At the PBE level, trigonal CsLiSO in P3m1, #156 shows a volume of the conventional unit cell (8 atoms) of 209.2 Å³.
According to rev-vdW-DF2, MgCd2SnS4 in Imm2 has a volume of the conventional unit cell of 400.5 Å³ and a number of formula units Z of 2.
At the r2SCAN level, monoclinic Co3NiCu6 in C2, #5 shows a volume of the conventional unit cell of 223.3 Å³ and a number of formula units Z of 2.
According to PBEsol, HfNbMo2C4 in Cmmm has a volume of the conventional unit cell (Z = 2) of 173.0 Å³.
At the r2SCAN level, tetragonal Sr2Cu2IrO5 in I4/mmm, #139 shows a volume of the conventional unit cell (Z = 8) of 1034 Å³.
According to r2SCAN, orthorhombic ThTcRuP2 in Pnma, #62 has a volume of the conventional unit cell (Z = 4) of 357.6 Å³ and a volume per atom of 17.88 Å³.
At the PET-OMAD-S (machine-learned potential) level, cubic CdHgSe2 in Fd-3m, #227 shows a volume of the conventional unit cell of 1446 Å³ and a number of formula units Z of 16.
According to r2SCAN, cubic Rb2VMnF6 in Fm-3m, #225 has a volume of the conventional unit cell of 591.8 Å³ and a number of formula units Z of 4.